| compound | symmetry | method | intrinsic conductivity normalised by the relaxation time τ at 900 K [×10¹⁸ per Ω m s] |
|---|---|---|---|
| orthorhombic sodium aurate (NaAuO2) | Cmcm, no. 63 | r²SCAN+SOC | 0.0012 |